Computed values

compound & space group & functional & result \\
\hline
CaAl2Se4 & I422 & r2SCAN+rVV10 & modulus of elasticity in shear 22.1 GPa; Young's modulus (Y) 56.0 GPa; lateral contraction ratio ν 0.27; crystallographic density Dx 3.91 g/cm3; bulk modulus B 38.3 GPa; AU 1.8 \\
Ca5VO6 & C2/m & r2SCAN+U & modulus of elasticity in shear 85 GPa; Young's modulus (Y) 208 GPa \\
Hg5In2Te8 & I-4m2, no. 119 & r2SCAN+rVV10 & modulus of elasticity in shear 13 GPa; Young's modulus (Y) 35 GPa \\
Rb2Te2 & Pbam & r2SCAN+rVV10 & modulus of elasticity in shear 10.9 GPa; Young's modulus (Y) 27.0 GPa; lateral contraction ratio ν 0.24; crystallographic density Dx 4.58 g/cm3; bulk modulus B 17.0 GPa; AU 0.11 \\
GaIn3Se3 & Pnnm, no. 58 & DFT (r2SCAN) & modulus of elasticity in shear 17 GPa; Young's modulus (Y) 43 GPa \\
Mg2NSb & P63/mmc, no. 194 & r2SCAN+rVV10 & modulus of elasticity in shear 41 GPa; Young's modulus (Y) 105 GPa \\
Fe5GaTi4 & P4/mmm, no. 123 & DFT (r2SCAN) & modulus of elasticity in shear 113 GPa; Young's modulus (Y) 278 GPa; lateral contraction ratio ν 0.24; crystallographic density Dx 7.17 g/cm3; bulk modulus B 176 GPa; AU 0.20 \\
Al9BaFe2 & P6/mmm, no. 191 & DFT (r2SCAN) & modulus of elasticity in shear 49 GPa \\
As3Ba5O12S & P21/m, no. 11 & DFT (r2SCAN) & modulus of elasticity in shear 26.6 GPa; Young's modulus (Y) 69.5 GPa; lateral contraction ratio ν 0.31; crystallographic density Dx 4.99 g/cm3; bulk modulus B 58.4 GPa; AU 0.13 \\
LaPtAl3 & I4mm & DFT (r2SCAN) & modulus of elasticity in shear 49.2 GPa; Young's modulus (Y) 126 GPa; lateral contraction ratio ν 0.29; crystallographic density Dx 6.75 g/cm3; bulk modulus B 97.7 GPa; AU 0.10 \\
Ca4AgInN2 & Amm2 & DFT (r2SCAN) & modulus of elasticity in shear 25.4 GPa; Young's modulus (Y) 65.0 GPa; lateral contraction ratio ν 0.28; crystallographic density Dx 4.00 g/cm3; bulk modulus B 48.0 GPa; AU 0.79 \\
CoGa4RhY2 & Amm2, no. 38 & DFT (r2SCAN) & modulus of elasticity in shear 28.0 GPa; Young's modulus (Y) 76.7 GPa; lateral contraction ratio ν 0.37; crystallographic density Dx 7.25 g/cm3; bulk modulus B 94.8 GPa; AU 4.2 \\
HgRb2Te & Fm-3m, no. 225 & r2SCAN+rVV10 & modulus of elasticity in shear 9.8 GPa; Young's modulus (Y) 24.7 GPa; lateral contraction ratio ν 0.26; crystallographic density Dx 5.39 g/cm3; bulk modulus B 17.1 GPa; AU 0.78 \\
AsIn7P6 & Cmc21, no. 36 & r2SCAN+rVV10 & modulus of elasticity in shear 32 GPa \\
GaPtTh & P-62m, no. 189 & DFT (r2SCAN) & modulus of elasticity in shear 49.4 GPa; Young's modulus (Y) 131 GPa; lateral contraction ratio ν 0.33; crystallographic density Dx 12.9 g/cm3; bulk modulus B 126 GPa; AU 0.22 \\
Pd13S2 & P-1, no. 2 & DFT (r2SCAN) & modulus of elasticity in shear 22.7 GPa; Young's modulus (Y) 64.7 GPa; lateral contraction ratio ν 0.43; crystallographic density Dx 10.4 g/cm3; bulk modulus B 147 GPa; AU 1.4 \\